Calculations on tetragonal AgAlS₂(103) on a tetragonal CuInS₂(103) substrate with r²SCAN+rVV10 yield an interfacial work of separation of 1.78 J/m², a shortest cross-interface distance d_min of 2.27 Å and a potential energy step across the interfacial dipole layer of 0.66 eV.